DFT results

Task: estimate the r²SCAN+rVV10 result for Bi1 Br6 Ca1 Na1 in P3̄1c, no. 163.
Answer: field gradient Vzz (Na) 0.031 ×10²¹ V/m², field gradient's asymmetry (Na) 0.00, quadrupole coupling size (Na) 0.078 MHz, highest NQR line (Na) 0.039 MHz, field gradient Vzz (Ca) 0.29 ×10²¹ V/m² and field gradient's asymmetry (Ca) 0.00

Task: estimate the DFT-r2SCAN result for Ag2 As1 Mn1 S4 in I4̄, no. 82.
Answer: field gradient Vzz (Mn) -0.34 ×10²¹ V/m², field gradient's asymmetry (Mn) 0.00, quadrupole coupling size (Mn) 2.73 MHz, highest NQR line (Mn) 0.820 MHz, field gradient Vzz (As) -0.38 ×10²¹ V/m² and field gradient's asymmetry (As) 0.00

Task: estimate the r²SCAN+rVV10 result for Br6 Ca1 K2 Sn1 in R3, no. 146.
Answer: field gradient Vzz (Ca) 0.33 ×10²¹ V/m², field gradient's asymmetry (Ca) 0.00, quadrupole coupling size (Ca) 0.327 MHz, highest NQR line (Ca) 0.070 MHz, field gradient Vzz (Sn) 0.76 ×10²¹ V/m² and field gradient's asymmetry (Sn) 0.00

Q: What does DFT-r2SCAN give for Al5 Au3 Ba2 in Ibam, no. 72?
A: The field gradient Vzz (Ba) is 5.10 ×10²¹ V/m², the field gradient's asymmetry (Ba) is 0.10, the quadrupole coupling size (Ba) is 29.1 MHz and the highest NQR line (Ba) is 14.6 MHz.

Q: What does DFT-r2SCAN give for Ag4 Al2 Mg3 in C2/m, no. 12?
A: The field gradient Vzz (Al) is 1.60 ×10²¹ V/m², the field gradient's asymmetry (Al) is 0.46, the quadrupole coupling size (Al) is 5.66 MHz and the highest NQR line (Al) is 1.63 MHz.

Task: estimate the r²SCAN+U result for Al1 F6 Fe1 Li1 in P4₂nm, no. 102.
Answer: field gradient Vzz (Li) -0.071 ×10²¹ V/m², field gradient's asymmetry (Li) 0.70, quadrupole coupling size (Li) 0.069 MHz, highest NQR line (Li) 0.037 MHz, field gradient Vzz (Fe) 19.1 ×10²¹ V/m² and field gradient's asymmetry (Fe) 0.15

Q: What does DFT-r2SCAN give for Ba2 F2 Fe2 O1 S2 in I4/mmm, no. 139?
A: The field gradient Vzz (Ba) is -3.68 ×10²¹ V/m², the field gradient's asymmetry (Ba) is 0.02, the quadrupole coupling size (Ba) is 21.0 MHz, the highest NQR line (Ba) is 10.5 MHz, the field gradient Vzz (Fe) is 9.71 ×10²¹ V/m² and the field gradient's asymmetry (Fe) is 0.03.

Task: estimate the DFT-r2SCAN result for CaLa4Al5 in P4/mmm.
Answer: field gradient Vzz (Ca) 0.22 ×10²¹ V/m², field gradient's asymmetry (Ca) 0.00, quadrupole coupling size (Ca) 0.213 MHz and highest NQR line (Ca) 0.046 MHz

Q: What does DFT-r2SCAN give for Cr4 V3 W2 in P3̄m1, no. 164?
A: The field gradient Vzz (W) is 1.11 ×10²¹ V/m² and the field gradient's asymmetry (W) is 0.00.

Task: estimate the r²SCAN+rVV10 result for Ag1 Bi1 Eu1 in P6₃/mmc, no. 194.
Answer: field gradient Vzz (Bi) -33.3 ×10²¹ V/m², field gradient's asymmetry (Bi) 0.00, quadrupole coupling size (Bi) 340 MHz and highest NQR line (Bi) 56.7 MHz

Q: What does DFT-r2SCAN give for Cr1 Mn2 Ru3 in C2/c, no. 15?
A: The field gradient Vzz (Cr) is 1.65 ×10²¹ V/m², the field gradient's asymmetry (Cr) is 0.19, the quadrupole coupling size (Cr) is 5.99 MHz, the highest NQR line (Cr) is 3.01 MHz, the field gradient Vzz (Mn) is 1.38 ×10²¹ V/m² and the field gradient's asymmetry (Mn) is 0.50.

Q: What does r²SCAN+rVV10 give for Br2 Cl2 In2 Sn1 in C2/m, no. 12?
A: The field gradient Vzz (In) is 4.39 ×10²¹ V/m², the field gradient's asymmetry (In) is 0.55, the quadrupole coupling size (In) is 82.0 MHz, the highest NQR line (In) is 13.3 MHz, the field gradient Vzz (Sn) is 3.35 ×10²¹ V/m² and the field gradient's asymmetry (Sn) is 0.73.

Q: What does DFT-r2SCAN give for Fe3 Ni2 in Pmna, no. 53?
A: The field gradient Vzz (Ni) is 1.37 ×10²¹ V/m², the field gradient's asymmetry (Ni) is 0.83, the quadrupole coupling size (Ni) is 5.37 MHz and the highest NQR line (Ni) is 2.98 MHz.

Q: What does r²SCAN+U+rVV10 give for Cl5 K1 Mn1 Pb1 in C2/c, no. 15?
A: The field gradient Vzz (Mn) is 1.75 ×10²¹ V/m², the field gradient's asymmetry (Mn) is 0.38, the quadrupole coupling size (Mn) is 13.9 MHz and the highest NQR line (Mn) is 4.07 MHz.

Q: What does DFT-r2SCAN give for Ta6S in C2/c?
A: The field gradient Vzz (S) is 1.32 ×10²¹ V/m², the field gradient's asymmetry (S) is 0.68, the quadrupole coupling size (S) is 2.22 MHz and the highest NQR line (S) is 1.19 MHz.

Q: What does DFT-r2SCAN give for Cu4 Sc5 Zn1 in P4/mmm, no. 123?
A: The field gradient Vzz (Zn) is -0.72 ×10²¹ V/m², the field gradient's asymmetry (Zn) is 0.00, the quadrupole coupling size (Zn) is 2.14 MHz and the highest NQR line (Zn) is 0.641 MHz.

Task: estimate the r²SCAN+rVV10 result for Na4 Pu1 Se8 Y3 in R3̄m, no. 166.
Answer: field gradient Vzz (Y) 0.93 ×10²¹ V/m² and field gradient's asymmetry (Y) 0.17

Q: What does r²SCAN+rVV10 give for Ce1 Cs1 Se1 Te1 in P3̄m1, no. 164?
A: The field gradient Vzz (Se) is -0.64 ×10²¹ V/m² and the field gradient's asymmetry (Se) is 0.02.

Task: estimate the r²SCAN+U result for Mn2 O9 Sc1 Sr3 in P3̄m1, no. 164.
Answer: field gradient Vzz (Mn) -0.09 ×10²¹ V/m², field gradient's asymmetry (Mn) 0.00, quadrupole coupling size (Mn) 0.702 MHz, highest NQR line (Mn) 0.211 MHz, field gradient Vzz (Sc) -0.39 ×10²¹ V/m² and field gradient's asymmetry (Sc) 0.00

Q: What does DFT-r2SCAN give for Al2 Hf4 In5 in P2/m, no. 10?
A: The field gradient Vzz (Al) is -1.01 ×10²¹ V/m², the field gradient's asymmetry (Al) is 0.99, the quadrupole coupling size (Al) is 3.58 MHz and the highest NQR line (Al) is 0.949 MHz.

Q: What does r²SCAN+rVV10 give for Ca1 Mn1 Se3 Sr1 in Pnma, no. 62?
A: The field gradient Vzz (Sr) is -2.92 ×10²¹ V/m², the field gradient's asymmetry (Sr) is 0.12, the quadrupole coupling size (Sr) is 21.6 MHz, the highest NQR line (Sr) is 3.59 MHz, the field gradient Vzz (Ca) is -0.78 ×10²¹ V/m² and the field gradient's asymmetry (Ca) is 0.77.

Q: What does DFT-r2SCAN give for Pt1 Rh5 Te8 in F4̄3m, no. 216?
A: The field gradient Vzz (Pt) is 0.00 ×10²¹ V/m².

Q: What does DFT-r2SCAN give for Al1 Hf1 Pt1 in P6̄2c, no. 190?
A: The field gradient Vzz (Al) is 1.06 ×10²¹ V/m² and the field gradient's asymmetry (Al) is 0.43.

Q: What does DFT-r2SCAN give for Ni1 Pd1 Si2 Sr1 in I4̄m2, no. 119?
A: The field gradient Vzz (Sr) is -1.83 ×10²¹ V/m², the field gradient's asymmetry (Sr) is 0.00, the quadrupole coupling size (Sr) is 13.5 MHz, the highest NQR line (Sr) is 2.24 MHz, the field gradient Vzz (Ni) is -0.44 ×10²¹ V/m² and the field gradient's asymmetry (Ni) is 0.00.